First-principles data

Compound; Symmetry; Theory; Volume of the unit cell [Å³]; Number of atoms in the cell
wurtzite InN; P63mc; PBEsol; 61.59; 4